Computed values

BaPt2Al3 (#63) | r2SCAN | cell volume: 481.2 Å³ | number of formula units Z: 4 | volume per atom: 20.05 Å³